We ran DFT (r2SCAN) on Bi8Sm3LaO18 in Cm and found that its conventional cell volume (60 atoms) is 1054 Å³.

When Mg2Al3GaS4Se4 in P1 is calculated with DFT (PBEsol), the volume of the conventional unit cell is 327.5 Å³ and the number of formula units Z is 1.

We ran DFT (PBEsol) on BiSc3SbTe in C2/c (remark: doubtful: it relaxed to a cell whose proportions differ from the given one's by over 8%) and found that its unit cell volume (24 atoms) is 600.1 Å³ and its volume per atom is 25.01 Å³.

We ran hybrid DFT (HSE06) on MoTa2W6Nb3 in Immm and found that its unit cell volume is 394.9 Å³, its number of atoms in the cell is 24 and its volume per atom is 16.45 Å³.

We ran r2SCAN+U on Ra2UF8 in C2/m and found that its conventional cell volume (Z = 2) is 365.9 Å³.

When CuAu-ordered Ga2PAs in P-4m2 is calculated with GFN1-xTB (tight binding), the volume of the unit cell is 92.67 Å³ and the number of formula units Z is 1.

We ran DFT (r2SCAN) on Ti2ZrC3 in P-3m1 and found that its unit-cell volume is 66.78 Å³, its number of formula units Z is 1 and its volume per atom is 11.13 Å³.

We ran DFT (PBEsol) on Zn3Cu2AuHf3 in P-62m and found that its unit cell volume is 144.5 Å³ and its number of atoms in the cell is 9.

When Pt8Sr8Te7SeO48 in P312 is calculated with r2SCANh, the volume of the unit cell is 1007 Å³ and the number of atoms in the cell is 72.

When GaPtLaN in P4/nmm is calculated with r2SCAN+SOC, the unit cell volume is 140.9 Å³ and the number of atoms in the cell is 8.

When Y7MnSc4N12 in Cm is calculated with r2SCANh, the unit cell volume (48 atoms) is 632.6 Å³.

We ran mBEEF on GaNi2Co in P4/mmm and found that its unit-cell volume is 45.01 Å³, its number of atoms in the cell is 4 and its volume per atom is 11.25 Å³.

When PtRb2C2 in P-3m1 is calculated with DFT (r2SCAN), the unit cell volume (Z = 1) is 131.6 Å³ and the volume per atom is 26.33 Å³.

When HfZrO4 in P-4m2 is calculated with PET-MAD-S 1.6 (machine-learned potential), the unit-cell volume is 67.25 Å³ and the number of atoms in the cell is 6.

When NpLi4O5 in I4/m is calculated with DFT (r2SCAN), the unit cell volume is 195.6 Å³ and the number of atoms in the cell is 20.

We ran PET-MAD-S 1.6 (machine-learned potential) on ZnMgSeTe in Pmm2 and found that its unit-cell volume is 110.5 Å³ and its number of formula units Z is 1.

When TlMoH2Br8 in P-1 is calculated with r2SCAN+U+rVV10, the unit cell volume (Z = 1) is 337.2 Å³.

When Si5O25As6 in R-3 is calculated with DFT (LDA), the unit cell volume (hexagonal axes) is 1383 Å³ and the number of atoms in the cell is 108.

When Ti2TaRu6Al3 in P-3m1 is calculated with DFT (r2SCAN), the unit cell volume (Z = 1) is 169.1 Å³.

When CuSrH3 in Pm-3m is calculated with DFT (r2SCAN), the volume of the conventional unit cell is 52.40 Å³, the number of atoms in the cell is 5 and the volume per atom is 10.48 Å³.

When NbSbO5 in Cmc21 is calculated with SevenNet-0 (machine-learned potential), the volume of the unit cell (28 atoms) is 410.7 Å³ and the volume per atom is 14.67 Å³.

We ran SevenNet-0 (machine-learned potential) on Al2GaAsSb2 in P3m1 and found that its cell volume (6 atoms) is 166.5 Å³.

When ScSn3C3N in Pm is calculated with DFT (r2SCAN), the unit-cell volume is 126.1 Å³ and the number of atoms in the cell is 8.

We ran DFT (PBEsol) on PdPtSbBi in P3m1 and found that its cell volume is 85.53 Å³, its number of atoms in the cell is 4 and its volume per atom is 21.38 Å³.

We ran DFT (r2SCAN) on Mg2Rh5SiP2 in P4/mbm and found that its volume of the unit cell (Z = 2) is 282.6 Å³.

We ran PET-OMAD-S (machine-learned potential) on CdZnC2N4 in P2/m and found that its unit-cell volume is 93.90 Å³, its number of formula units Z is 1 and its volume per atom is 11.74 Å³.

When ordered Ge0.75Si0.25O2 in C2/m is calculated with MACE-MPA-0+D3(BJ) (machine-learned potential), the cell volume V (24 atoms) is 218.9 Å³.

We ran DFT (r2SCAN) on Zr4CN3 in P4/mmm and found that its unit-cell volume (8 atoms) is 98.48 Å³.

When Mo7W in Fm-3m is calculated with rVV10, the cell volume V is 526.0 Å³, the number of formula units Z is 4 and the volume per atom is 16.44 Å³.

We ran DFT (LDA) on ilmenite-type ZnSiO3 and found that its cell volume V (hexagonal axes, 30 atoms) is 262.0 Å³.

We ran DFT (r2SCAN) on Fe3CaN3 in P21/m and found that its cell volume V is 163.4 Å³ and its number of atoms in the cell is 14.

When ordered Sr0.5Ca0.5Ir2 in P-3m1 is calculated with DFT (r2SCAN), the unit cell volume is 219.8 Å³ and the number of atoms in the cell is 12.